Calculated properties

## Sc3Ru2Cd (space group P4/mmm)
r2SCAN results
formation energy relative to the convex hull: 0.0 meV atom⁻¹
cohesion energy: 4.86 eV atom⁻¹
density of states at the Fermi energy: 0.59 per eV per atom
Sommerfeld parameter γ from the bare DOS at EF: 8.34 mJ/(mol K²)
crystal density: 6.84 g/cm3